DFT results

Q: What does r²SCAN+U give for CuMg2TeO6 (P1)?
A: The AFM ordering temperature (TN) is 3.9 K, the magnetic transition temperature (MFA) is 5.1 K, the paramagnetic Curie temperature θp is 1.3 K, the bandwidth of the spin-wave dispersion is 3.6 meV, the speed of the fastest magnons is 1.0 km/s and the smallest spin wave velocity is 0.48 km/s.